Task: estimate the r2SCAN result for SrRh2Ga3 (space group P6/mmm).
Answer: unscreened plasma energy of free electrons 4.55 eV, least unscreened plasma energy over polarisations 3.60 eV, lowest plasmon 14.36 eV, sunlight absorbed by an opaque piece 44 %, daylight through a 10 nm film 35 % and width of hyperbolic range 0.00 eV